Simulation summary

According to DFT (r2SCAN), Ba3 Ge5 in Cmcm, no. 63 has a superconducting gap of 0.13 meV, a London penetration depth of 110 nm, a coherence length of 400 nm, a Sommerfeld coefficient with phonon enhancement of 12 mJ/(K² mol of formula units), a states of both spins at Fermi level of 0.43 per eV per atom and a plasma energy of 2.2 eV.

According to DFT (r2SCAN), Ag1 Zn10 Zr1 in Pmmm, no. 47 has a formation energy of -0.08 eV/atom.

According to mBJ, Be1 Te4 Zn3 in P-43m, no. 215 ((111)-plane biaxial strain: +1.5%, cell clamped out of plane) has a theoretical band gap of 2.56 eV.

At the DFT (r2SCAN) level, Cu5 Ge3 Sr2 in Ibam, no. 72 shows a field gradient Vzz (Sr) of 1.75 ×10²¹ V/m², a field gradient's asymmetry (Sr) of 0.69, a quadrupole coupling size (Sr) of 12.9 MHz and a highest NQR line (Sr) of 2.06 MHz.

At the r²SCAN+rVV10 level, C7H11NO8Sr in P-1, no. 2 shows a quadrupole coupling size (N) of 4.21 MHz and a highest NQR line (N) of 3.40 MHz.

According to DFT (r2SCAN), Al3 Ni1 Ru2 in P-3m1, no. 164 (biaxially strained by +4.5% in the (0001) plane) has a lattice constant a of 4.353 Å, a lattice constant c of 4.976 Å, a density of 6.952 g/cm³, a mean distance to the nearest neighbour of 2.482 Å, a shortest distance from Ni to its first shell of neighbours of 2.488 Å and a longest distance from Ni to its first shell of neighbours of 2.656 Å.

According to hybrid DFT (HSE06), Cs1 Ge1 in P-43n, no. 218 has a theoretical least direct gap of 1.95 eV and a theoretical band gap with spin-orbit coupling of 1.94 eV.

At the r²SCAN+rVV10 shifted to the HSE06 gap level, La2HgI6 in P-31m shows a refractive index at long wavelengths of 2.04, an electronic permittivity of 4.15, a refractive index at 589 nm of 2.15, a birefringence at long wavelengths of 0.005, a birefringence at 589 nm of 0.004 and an onset of direct absorption at 1 per μm of 2.88 eV.

According to DFT (r2SCAN), C1 Cu1 La2 Ni1 in P4/mmm, no. 123 has a quadrupole coupling size (Ni) of 24.5 MHz, a highest NQR line (Ni) of 12.3 MHz, a field gradient Vzz (Cu) of -1.07 ×10²¹ V/m², a field gradient's asymmetry (Cu) of 0.00, a quadrupole coupling size (Cu) of 5.69 MHz and a highest NQR line (Cu) of 2.84 MHz.

At the DFT (r2SCAN) level, K1 Nb2 O6 Sr1 in P4/mmm, no. 123 shows a plasma frequency along a of 3.74 eV, a plasma frequency along b of 3.74 eV and a plasma frequency along c of 3.64 eV.

According to DFT (r2SCAN), Ag1 Au5 Nb4 in P4/mmm, no. 123 has a width of hyperbolic range of 0.00 eV and a mean interband ε2 from 800 to 2500 nm of 44.

According to an optimally tuned hybrid (PBE-based), Hf3 O10 Sr4 in I4/mmm, no. 139 has a tuned share of exact exchange at short range of 27.1 % and a spread of the Wannier function that it's tuned on of 1.32 Å².

At the DFT (r2SCAN) level, CaCo2As2 in P4/nmm shows a formation energy of -0.54 eV/atom.

At the r²SCAN+rVV10 level, BaBiAuSe3 in P21/m shows a volume of 28.4 Å³/atom.

According to r²SCAN+rVV10, Bi3 Sb2 Te1 Y6 in C2/m, no. 12 has a states at the Fermi level per eV per atom of its element (Te 5p) of 0.041.

At the r²SCAN+rVV10 with HSE06 band edges level, SiO2(100) [I-42d] covered by RbTbS2(10-14) (remark: 4f levels left out) shows a valence offset (film less substrate) of 2.56 eV and a conduction offset (film less substrate) of -2.15 eV.

According to r²SCAN+rVV10, amorphous Ge42Se29Te29 (remark: a learned potential made the glass) has a mean Born charge (Ge) of 2.25 e, a mean Born charge (Se) of -1.97 e and a mean Born charge (Te) of -1.28 e.

According to r²SCAN+rVV10, Ca2ZnSb2 in Cmc21 has an electron density of states mass of 0.45 m_e, an effective density of conduction states at 300 K of 7.5e+18 per cm³, a distance to the next conduction band of 1.17 eV, a hole mass of 0.37 m_e, a hole density of states mass of 0.60 m_e and an effective density of valence states at 300 K of 1.2e+19 per cm³.

At the DFT (r2SCAN) level, In1 Ir6 Sc5 in Immm, no. 71 shows a permittivity at 633 nm (ε1) of -6.6 and a permittivity at 633 nm (ε2) of 15.

At the DFT (r2SCAN) level, Ba1 Pt1 Sr2 in Cc, no. 9 shows a nearest neighbours (Sr–Pt) of 3.03 Å and a nearest neighbours (Ba–Pt) of 3.11 Å.

At the DFT-PBEsol level, RbLiSnCl6 in P312 (-1.6% biaxial strain in the (0001) plane) (remark: without LO-TO splitting) shows a highest zone-center phonon of 324 cm-1.

According to DFT (r2SCAN), Ca1 Ru4 Sn6 in I-42m, no. 121 has an electrons per atom (filled shells, Ru 4d) of 7.6, a band centre from the Fermi level (filled shells, Ru 4d) of -1.92 eV, an electrons per atom (filled shells, Sn 5s) of 1.4, a band centre from the Fermi level (filled shells, Sn 5s) of -7.15 eV, an electrons per atom (filled shells, Sn 5p) of 2.5 and a band centre from the Fermi level (filled shells, Sn 5p) of -2.72 eV.

At the DFT (r2SCAN) level, Ir1 Pd6 Ta2 in C2/m, no. 12 shows a states at the Fermi level per eV per atom of its element (Ta 5d) of 0.70, a states at the Fermi level per eV per atom of its element (Ir 5d) of 0.53 and a states at the Fermi level per eV per atom of its element (Pd 4d) of 0.30.

According to DFT (r2SCAN), Ni1 Pd1 Sn2 Zr2 in Pm, no. 6 has an electron mass (at 20° from the normal to the bc plane) of 0.46 m_e, an electron mass (along b) of 0.83 m_e and an electron mass (at 5° from [10−1]) of 0.86 m_e.